DFT results

Task: estimate the DFT-r2SCAN result for 66Al2O3·22.6Ta2O5·11.3TiO2 glass (remark: a learned potential made the glass).
Answer: static dielectric constant 12.306

Task: estimate the DFT-r2SCAN result for Al0.54Si0.26Hf0.2O1.093N0.425 glass (remark: a learned potential made the glass).
Answer: static dielectric constant 10.479

Q: What does DFT-r2SCAN give for Ge13Se26S61 glass (remark: a learned potential made the glass)?
A: The static dielectric constant is 5.699.

Q: What does DFT-r2SCAN give for 48.7Al2O3·19.3B2O3·31.9SiO2 glass (remark: a learned potential made the glass)?
A: The static dielectric constant is 6.259.

Q: What does DFT-r2SCAN give for 29TiO2·71TeO2 glass (remark: a learned potential made the glass)?
A: The static dielectric constant is 22.297.

Q: What does DFT-r2SCAN give for amorphous Si50Y29La21 oxide (remark: a learned potential made the glass)?
A: The static dielectric constant is 12.026.

Task: estimate the DFT-r2SCAN result for 67.5TiO2·21.2Nb2O5·11.3Ta2O5 glass (remark: a learned potential made the glass).
Answer: static dielectric constant 26.120

Task: estimate the DFT-r2SCAN result for 64.9SiO2·19.6Al2O3·15.5La2O3 glass (remark: a learned potential made the glass).
Answer: static dielectric constant 9.165

Task: estimate the DFT-r2SCAN result for Si0.55Mg0.45O1.329N0.148 glass (remark: a learned potential made the glass).
Answer: static dielectric constant 6.958

Task: estimate the DFT-r2SCAN result for 63SiO2·17.1Li2O·14.4Al2O3·5.5B2O3 glass (remark: a learned potential made the glass).
Answer: static dielectric constant 5.600

Task: estimate the DFT-r2SCAN result for Si0.62La0.17B0.16Y0.05O0.905N0.603 glass (remark: a learned potential made the glass).
Answer: static dielectric constant 10.1

Task: estimate the DFT-r2SCAN result for 28.9Al2O3·19Y2O3·17.4B2O3·34.7SiO2 glass (remark: a learned potential made the glass).
Answer: static dielectric constant 8.539

Q: What does DFT-r2SCAN give for 71.8ZrO2·21.8La2O3·6.4Y2O3 glass (remark: a learned potential made the glass)?
A: The static dielectric constant is 22.499.

Q: What does DFT-r2SCAN give for amorphous Hf31Ta26Sr23Si20 oxide (remark: a learned potential made the glass)?
A: The static dielectric constant is 13.060.

Task: estimate the DFT-r2SCAN result for (In2O3)0.8(Ga2O3)0.2 glass (remark: a learned potential made the glass).
Answer: static dielectric constant 16.454